orthorhombic ScHfRh4Si2 [Amm2, no. 38] by r2SCAN => ε″ (interband, 3 eV) 14, ε″ (interband, 5 eV) 12
monoclinic Cu2Si2AsP3 [C2, no. 5] by r2SCAN => ε″ (interband, 3 eV) 6.2, ε″ (interband, 5 eV) 9.7
Nb7Pt [R-3m] by r2SCAN => ε″ (interband, 0.5 eV) 124, ε″ (interband, 0.75 eV) 85, ε″ (interband, 1 eV) 65, ε″ (interband, 1.25 eV) 49, ε″ (interband, 1.5 eV) 38, ε″ (interband, 2 eV) 29
tetragonal ScHfInAl [P4mm, no. 99] by r2SCAN => ε″ (interband, 0.5 eV) 48, ε″ (interband, 0.75 eV) 38, ε″ (interband, 1 eV) 26, ε″ (interband, 1.25 eV) 24, ε″ (interband, 1.5 eV) 21, ε″ (interband, 2 eV) 15
monoclinic Ti4CN [P21/c, no. 14] by r2SCAN => ε″ (interband, 3 eV) 13, ε″ (interband, 5 eV) 7.7
rhombohedral CaIn2Sb2 [R-3m, no. 166] by r2SCAN+rVV10 => ε″ (interband, 0.5 eV) 0.02, ε″ (interband, 0.75 eV) 0.30, ε″ (interband, 1 eV) 1.6, ε″ (interband, 1.25 eV) 2.4, ε″ (interband, 1.5 eV) 4.6, ε″ (interband, 2 eV) 9.9
orthorhombic Ru5Zn2B4 [Pbam, no. 55] by r2SCAN => ε″ (interband, 0.5 eV) 37, ε″ (interband, 0.75 eV) 21, ε″ (interband, 1 eV) 20, ε″ (interband, 1.25 eV) 19, ε″ (interband, 1.5 eV) 20, ε″ (interband, 2 eV) 22
rhombohedral Hf6ON [R-3, no. 148] by r2SCAN => ε″ (interband, 0.5 eV) 21, ε″ (interband, 0.75 eV) 24, ε″ (interband, 1 eV) 30, ε″ (interband, 1.25 eV) 25, ε″ (interband, 1.5 eV) 25, ε″ (interband, 2 eV) 18
ZrRhIrIn [F-43m] by r2SCAN => ε″ (interband, 0.5 eV) 43, ε″ (interband, 0.75 eV) 30, ε″ (interband, 1 eV) 23, ε″ (interband, 1.25 eV) 13, ε″ (interband, 1.5 eV) 19, ε″ (interband, 2 eV) 15
CaPd6Au5 [Immm] by r2SCAN => ε″ (interband, 0.5 eV) 58, ε″ (interband, 0.75 eV) 37, ε″ (interband, 1 eV) 27, ε″ (interband, 1.25 eV) 23, ε″ (interband, 1.5 eV) 22, ε″ (interband, 2 eV) 17
orthorhombic Pd4Cu5 [Immm, no. 71] by r2SCAN => ε″ (interband, 3 eV) 10, ε″ (interband, 5 eV) 6.3
InZr4S8 [R-3m] by r2SCAN+rVV10 => ε″ (interband, 0.5 eV) 10, ε″ (interband, 0.75 eV) 3.6, ε″ (interband, 1 eV) 2.7, ε″ (interband, 1.25 eV) 3.1, ε″ (interband, 1.5 eV) 3.3, ε″ (interband, 2 eV) 3.3
tetragonal Y5NiZn4 [P4/mmm, no. 123] by r2SCAN => ε″ (interband, 3 eV) 12, ε″ (interband, 5 eV) 5.6
Li4Hg4In3 [P2/m] by r2SCAN => ε″ (interband, 3 eV) 7.4, ε″ (interband, 5 eV) 1.9
tetragonal Ca2PtGa7 [P-4m2, no. 115] by r2SCAN => ε″ (interband, 3 eV) 17, ε″ (interband, 5 eV) 7.3
monoclinic Mg3Au4Al7 [C2/m, no. 12] by r2SCAN => ε″ (interband, 3 eV) 13, ε″ (interband, 5 eV) 3.5